## Sr2PtCu3Ge4 (P-4m2)
DFT (r2SCAN) results
shear modulus: 34.6 GPa
Young's modulus: 91.3 GPa
Poisson ratio: 0.32
density: 7.54 g/cm³
hydrostatic bulk modulus: 82.9 GPa
universal anisotropy index: 0.33

## Ba$_{2}$CaV$_{2}$Si$_{4}$O$_{14}$ (P1)
r²SCAN+U results
shear modulus: 39.0 GPa
Young's modulus: 100 GPa
Poisson ratio: 0.28
density: 3.95 g/cm³
hydrostatic bulk modulus: 74.5 GPa
universal anisotropy index: 1.0

## Ti$_{2}$Se$_{2}$S (R-3m)
r²SCAN+rVV10 results
shear modulus: 32.3 GPa
Young's modulus: 80.2 GPa
Poisson ratio: 0.24
density: 4.96 g/cm³
hydrostatic bulk modulus: 45.3 GPa
universal anisotropy index: 2.5

## Sc$_{9}$HfIn$_{2}$ (P4/mmm)
DFT (r2SCAN) results
shear modulus: 40.2 GPa
Young's modulus: 100 GPa
Poisson ratio: 0.24
density: 4.79 g/cm³
hydrostatic bulk modulus: 64.9 GPa
universal anisotropy index: 1.1

## Ba2NiIrSi2 (P-4m2)
r²SCAN+rVV10 results
shear modulus: 17.1 GPa
Young's modulus: 43.4 GPa
Poisson ratio: 0.27
density: 6.03 g/cm³
hydrostatic bulk modulus: 29.0 GPa
universal anisotropy index: 4.6

## Ti$_{5}$Co (P6$_{3}$/mmc)
DFT (r2SCAN) results
shear modulus: 52.2 GPa
Young's modulus: 137 GPa
Poisson ratio: 0.31
density: 5.18 g/cm³
hydrostatic bulk modulus: 123 GPa
universal anisotropy index: 0.19

## Fe$_{6}$Si$_{2}$H (Fm-3m)
DFT (r2SCAN) results
shear modulus: 77 GPa
Young's modulus: 200 GPa

## Ca$_{4}$LaAg$_{5}$ (P4/mmm)
DFT (r2SCAN) results
shear modulus: 16.8 GPa
Young's modulus: 44.5 GPa
Poisson ratio: 0.32
density: 5.45 g/cm³
hydrostatic bulk modulus: 41.8 GPa
universal anisotropy index: 0.29

## C$_{2}$H$_{6}$FeO$_{6}$ (P2$_{1}$/c)
r²SCAN+U+rVV10 results
shear modulus: 11.1 GPa
Young's modulus: 29.5 GPa
Poisson ratio: 0.32
density: 2.14 g/cm³
hydrostatic bulk modulus: 27.0 GPa
universal anisotropy index: 0.77

## HfTa$_{2}$Ir$_{9}$ (P4/mmm)
DFT (r2SCAN) results
shear modulus: 207 GPa
Young's modulus: 515 GPa
Poisson ratio: 0.24
density: 21 g/cm³
hydrostatic bulk modulus: 332 GPa
universal anisotropy index: 0.35

## La4PdS7 (C2/m)
DFT (r2SCAN) results
shear modulus: 24.6 GPa
Young's modulus: 65.7 GPa
Poisson ratio: 0.34
density: 4.92 g/cm³
hydrostatic bulk modulus: 64.3 GPa
universal anisotropy index: 2.1

## Y$_{10}$Al$_{3}$Sb$_{3}$ (P-62m)
DFT (r2SCAN) results
shear modulus: 45.5 GPa
Young's modulus: 110 GPa
Poisson ratio: 0.21
density: 5.01 g/cm³
hydrostatic bulk modulus: 62.8 GPa
universal anisotropy index: 0.06